At the PBEsol+DMFT level, Ti2Cr2N3 [I4/mmm] (+4.5% shear strain between [110] and [001]) shows an electronic heat capacity coefficient γ of 26.978 mJ/(mol K²).
At the PBEsol+DMFT level, V2MoO6 [P42/mnm] shows an electronic heat capacity coefficient γ of 28.071 mJ/(mol K²).
At the PBEsol+DMFT level, a HfNi7As2(100) slab [I4/mmm] (3.7 Å film) shows an electronic heat capacity coefficient γ of 8.55 mJ/(mol K²).
According to PBEsol+DMFT, B19 TiAu [Pmma] has an electronic heat capacity coefficient γ of 14.964 mJ/(mol K²).
At the PBEsol+DMFT level, Ni3Cu [P4/mmm] shows an electronic heat capacity coefficient γ of 63.80 mJ/(mol K²).
According to PBEsol+DMFT, TiCo6Si5 [Cmmm] (at 6 GPa) has an electronic heat capacity coefficient γ of 26.41 mJ/(mol K²).
At the PBEsol+DMFT level, CdCoNiIn [F-43m] (remark: not the ground state) shows an electronic heat capacity coefficient γ of 16.060 mJ/(mol K²).
At the PBEsol+DMFT level, Rb2AgNiF6 [Fm-3m] shows an electronic heat capacity coefficient γ of 44.20 mJ/(mol K²).